Compound, Symmetry, System, Functional, Remark, Result
CaMn2Si4O12, "P1, triclinic", -, r2SCAN+U, -, energy above hull (E_hull) 51 meV atom⁻¹; crystal density 3.50 g/cc
AuSb2As, "R-3m, rhombohedral", -, r2SCAN, -, CIELAB lightness 95; a* value 0.00; CIELAB b* 0.00; CIELAB chroma 0.00
AgBiCoF6, P-31c, -, r2SCAN+U, -, slope of E_g versus pressure -68.7 meV/GPa; calculated band gap volume deformation potential 2.26 eV; calculated logarithmic volume derivative of the minimum direct bandgap 2.73 eV; log-log slope of magnetic moment versus volume 0.01; bulk modulus 32.9 GPa
Cd2ZnSe2S, "Imm2, orthorhombic", -, HSE06, -, calculated bandgap energy 1.76 eV
Fe8Co, I4/mmm, -, "r2SCAN+DMFT at 600 K with a fixed double counting, paramagnetic", -, DMFT spectral gap in the paramagnetic state 0.0 eV; largest single-axis instantaneous local moment from dynamical mean-field theory 2.41 μB; largest long-lived local moment along one axis in paramagnetic DMFT 1.92 μB
MnGa2Se2S2, "P1, triclinic", temperature: 300 K, r2SCAN, -, cutoff frequency for 50% of the phonon heat transport 40 cm⁻¹; cutoff frequency for 90% of the phonon heat transport 71 cm⁻¹
MnCo5Pt6, "P2/m, monoclinic", -, r2SCAN, -, plasma frequency ω_p 5.36 eV; r.m.s. Fermi speed 4.99 ×10⁵ m/s; ρ_0λ product 11.2 ×10⁻¹⁶ Ω m²; smallest principal plasma frequency 4.88 eV; ħω_p (max) 5.65 eV; figure of merit ρλ along the optimal transport axis 9.62 ×10⁻¹⁶ Ω m²
V2WOs, "Fm-3m, cubic", -, r2SCAN, -, absorption cross section per unit volume of a small sphere in water from 400 to 700 nm 8.8 μm²/μm³; absorption cross section per unit volume of a small sphere in water from 700 to 1350 nm 3.9 μm²/μm³
Ca3In2Bi4, "Pnnm, orthorhombic", -, r2SCAN+rVV10, -, N(E_F) including spin-orbit coupling 0.10 per eV per atom
disilicon dinitride oxide, -, "H_i diffusion, orthorhombic, +1 charge state", CCSD(T) embedded in RPA+, this method missed its lab check, ΔE_m ([0 0 1] direction) 1.73 eV
AgBSe2, "Cm, monoclinic", -, r2SCAN+rVV10, -, m_e* 0.27 mₑ
BaSn2O3, "Pnna, orthorhombic", -, r2SCAN, -, "2p-projected electron count per O site in the occupied bands 5.1; oxygen 2p band centre (filled states only, valence band top at zero) -3.66 eV"
alpha-zinc diphosphide, "P4_32_12, tetragonal", holes in the valence band, r2SCAN with spin–orbit coupling, -, S at carrier concentration 1e+18 cm⁻³ and T = 300 K 573 μV/K; S at carrier concentration 1e+19 cm⁻³ and T = 300 K 376 μV/K; S at carrier concentration 1e+20 cm⁻³ and T = 300 K 191 μV/K
HfPdAg, C2/m, -, r2SCAN, -, ε_1 at 633 nm 12; ε_2 at 633 nm 13
ZrCuGa, "Imm2, orthorhombic", -, r2SCAN, -, average atomic basin volume of zirconium from Bader analysis 14.9 Å^3; average atomic basin volume of copper from Bader analysis 16.1 Å^3; average atomic basin volume of gallium from Bader analysis 18.1 Å^3
Rh7B3, "P6_3mc, hexagonal", -, r2SCAN, -, Rh-4d N(E_F) per eV per Rh atom 1.28; B-2p N(E_F) per eV per B atom 0.099
Y2IrPd3, "R-3m, rhombohedral", at a pressure of 12 GPa, HSE06, -, calculated bandgap energy 0.00 eV
amorphous HfSiO4, -, "Ba on Hf's site, mean over sites", HSE06, this method missed its lab check; a learned potential made the glass, vertical CTL (-1 → -2) vs. VBM 3.58 eV; vertical CTL (-1 → -2) depth from the CBM 2.36 eV
Cu2TiTe3(20-1), "C2/m, monoclinic", -, r2SCAN+rVV10, -, surface IP 4.84 eV
AuS2Cl, "C222_1, orthorhombic", -, rev-vdW-DF2, -, median of the energy distribution of optical transitions 2.180 eV
MgRh3Ge7, "R-3c, rhombohedral", -, r2SCAN, -, average atomic basin volume of magnesium from Bader analysis 6.8 Å^3; average atomic basin volume of rhodium from Bader analysis 19.8 Å^3; average atomic basin volume of germanium from Bader analysis 16.5 Å^3
P-6m2 tungsten carbide (11-20) on Pnma dicalcium stannide (100), -, -, r2SCAN+rVV10 with HSE06 band edges, this method failed a lab check: a barrier's change between two metals on one substrate, Φ_Bn 0.28 eV; Φ_Bp 0.10 eV
La2Pd3GeSi4, "P-4m2, tetragonal", -, r2SCAN, -, plasma frequency ω_p 3.99 eV; r.m.s. Fermi speed 5.85 ×10⁵ m/s; ρ_0λ product 19.5 ×10⁻¹⁶ Ω m²; smallest principal plasma frequency 2.51 eV; ħω_p (max) 4.55 eV; figure of merit ρλ along the optimal transport axis 15.4 ×10⁻¹⁶ Ω m²
Pb3GeO5, "P2_1, monoclinic", -, PBEsol, -, modulus of rigidity 24 GPa; tensile modulus 56 GPa
CaZr(SO4)3, "R3c, rhombohedral", -, r2SCAN, -, Fröhlich polaron coupling constant for holes 12.8; ⟨ħω_LO⟩ 72 meV
YPtPdIn, "F-43m, cubic", -, PET-OMat-S (machine-learned potential), -, formation energy from the elements -0.89 eV per atom
Cu2ZrSn, "P6_3/mmc, hexagonal", -, r2SCAN, -, elastic stiffness C11 209 GPa; elastic stiffness C12 127 GPa; elastic stiffness C13 76.8 GPa; elastic stiffness C33 183 GPa; elastic stiffness C44 68.2 GPa
lanthanum(III) tungstate, "C2/c, monoclinic", holes in the valence band, HSE06 with spin–orbit coupling, "The holes are so heavy that they may hop rather than move in bands, which the calculation assumes", S at carrier concentration 1e+18 cm⁻³ and T = 300 K 720 μV/K; S at carrier concentration 1e+19 cm⁻³ and T = 300 K 522 μV/K; S at carrier concentration 1e+20 cm⁻³ and T = 300 K 324 μV/K; S at carrier concentration 1e+21 cm⁻³ and T = 300 K 133 μV/K
Sr4OBr6, "P6_3mc, hexagonal", -, r2SCAN, signs depend on the cell's orientation, second harmonic generation (SHG) coefficient d33 -0.32 pm/V; second harmonic generation (SHG) coefficient d31 0.27 pm/V
CuAlSnSe4, "I-4, tetragonal", under biaxial strain of +1% in the (001) plane, PBEsol, without LO-TO splitting, top zone-centre optical mode 342 cm⁻¹
Cr2Ti2WC5, "R-3m, rhombohedral", "vanadium substituting for tungsten, site fraction 1/4", r2SCAN, -, substitutional energy -1.34 eV
Pb4O(BO3)(PO4), "P2_1/c, monoclinic", -, r2SCAN, -, average Pb Bader charge 1.41 e; average B Bader charge 2.40 e; average P Bader charge 3.84 e; average O Bader charge -1.49 e